Computed values

Formula; Symmetry; lab value; Method; Result
CdPt5Si; P4/mmm, #123; -; DFT (r2SCAN); "elastic stiffness coefficient c33 284.8 GPa; elastic stiffness coefficient c44 60.49 GPa; Hill-averaged Poisson ratio 0.361; vL (polycrystal) 4.243 km/s; polycrystalline transverse sound velocity 1.980 km/s; θD from the mean sound velocity 264.1 K"
EuF2; Fm-3m; C44 29.9 GPa (fluorite, single crystal, 300 K, ultrasonic); DFT (PBE); "elastic stiffness coefficient c33 111 GPa; elastic stiffness coefficient c44 26.4 GPa; elastic stiffness coefficient c66 26.4 GPa"